* α-beryllium hydride in No. 72: HSE06 hybrid DFT calculated lowest direct bandgap 6.72 eV
* C$_{14}$H$_{16}$ClNO$_2$ in No. 4: HSE06 hybrid DFT calculated lowest direct bandgap 5.37 eV, bandgap calculated with spin–orbit coupling (SOC) 5.32 eV
* NaBCl$_4$ in No. 121: HSE06 hybrid DFT calculated lowest direct bandgap 7.18 eV, bandgap calculated with spin–orbit coupling (SOC) 6.75 eV
* RaB$_2$H$_6$ in No. 160: r2SCAN+rVV10 calculated lowest direct bandgap 4.12 eV, bandgap calculated with spin–orbit coupling (SOC) 3.98 eV